FeCuO$_{3}$ in P2/m by r²SCAN+U -> modulus of rigidity (G) 82 GPa, modulus of elasticity 211 GPa
Pd$_{5}$YGe in P4/mmm by r2SCAN -> modulus of rigidity (G) 56.9 GPa, modulus of elasticity 151 GPa, ν 0.33, calculated density 9.81 g/cm^3, bulk modulus of elasticity 147 GPa, universal anisotropy index A^U 0.30
AgNiRuF6 in P-31c by r²SCAN+U -> modulus of rigidity (G) 16.2 GPa, modulus of elasticity 44.5 GPa, ν 0.37, calculated density 4.99 g/cm^3, bulk modulus of elasticity 52.4 GPa, universal anisotropy index A^U 0.68
Zr$_{2}$AsTe$_{2}$ in R-3m by r²SCAN+rVV10 -> modulus of rigidity (G) 28.4 GPa, modulus of elasticity 69.9 GPa, ν 0.23, calculated density 6.50 g/cm^3, bulk modulus of elasticity 39.0 GPa, universal anisotropy index A^U 1.5
C$_{7}$H$_{17}$EuO$_{11}$ in P-1 by r²SCAN+rVV10 -> modulus of rigidity (G) 14.6 GPa, modulus of elasticity 37.9 GPa, ν 0.30, calculated density 2.31 g/cm^3, bulk modulus of elasticity 29.1 GPa, universal anisotropy index A^U 1.1
BeCu$_{2}$SiSe$_{4}$ in I-42m by r2SCAN -> modulus of rigidity (G) 36.5 GPa, modulus of elasticity 94.4 GPa, ν 0.29, calculated density 5.06 g/cm^3, bulk modulus of elasticity 75.9 GPa, universal anisotropy index A^U 0.60
BiRb$_{3}$Se$_{3}$ in P2$_{1}$3 by r²SCAN+rVV10 -> modulus of rigidity (G) 7.9 GPa, modulus of elasticity 19.9 GPa, ν 0.27, calculated density 4.55 g/cm^3, bulk modulus of elasticity 14.4 GPa, universal anisotropy index A^U 0.15
CuPd$_{3}$Fe in Cmcm by r2SCAN -> modulus of rigidity (G) 62.5 GPa, modulus of elasticity 168 GPa, ν 0.34, calculated density 10.6 g/cm^3, bulk modulus of elasticity 178 GPa, universal anisotropy index A^U 1.6
GaGeV$_{8}$S$_{16}$ in P-4m2 by r2SCAN -> modulus of rigidity (G) 48.0 GPa, modulus of elasticity 118 GPa, ν 0.23, calculated density 3.81 g/cm^3, bulk modulus of elasticity 71.7 GPa, universal anisotropy index A^U 0.11
CuZr$_{5}$Sb$_{3}$ in P6$_{3}$/mcm by r2SCAN -> modulus of rigidity (G) 73.2 GPa, modulus of elasticity 184 GPa, ν 0.25, calculated density 7.86 g/cm^3, bulk modulus of elasticity 124 GPa, universal anisotropy index A^U 0.12
Mo$_{2}$W$_{3}$Nb$_{2}$ in C2/m by r2SCAN -> modulus of rigidity (G) 113 GPa, modulus of elasticity 296 GPa, ν 0.31, calculated density 13.5 g/cm^3, bulk modulus of elasticity 262 GPa, universal anisotropy index A^U 0.22
Ga$_{2}$Pd$_{2}$Ba in C2/c by r2SCAN -> modulus of rigidity (G) 18.2 GPa, modulus of elasticity 50.2 GPa, ν 0.38, calculated density 7.29 g/cm^3, bulk modulus of elasticity 66.3 GPa, universal anisotropy index A^U 0.39
CrScMgS$_{4}$ in Imma by r2SCAN -> modulus of rigidity (G) 30.7 GPa, modulus of elasticity 81.6 GPa, ν 0.33, calculated density 2.93 g/cm^3, bulk modulus of elasticity 79.7 GPa, universal anisotropy index A^U 0.76
ZnRuNiTi in Pmmm by r2SCAN -> modulus of rigidity (G) 85.1 GPa, modulus of elasticity 223 GPa, ν 0.31, calculated density 8.72 g/cm^3, bulk modulus of elasticity 198 GPa, universal anisotropy index A^U 0.77
ZnCo$_{2}$Sc$_{2}$ in C2/c by r2SCAN -> modulus of rigidity (G) 35.1 GPa, modulus of elasticity 94.3 GPa, ν 0.34, calculated density 5.78 g/cm^3, bulk modulus of elasticity 101 GPa, universal anisotropy index A^U 0.37
PbZnPtPd in Cmcm by r2SCAN -> modulus of rigidity (G) 37 GPa, modulus of elasticity 101 GPa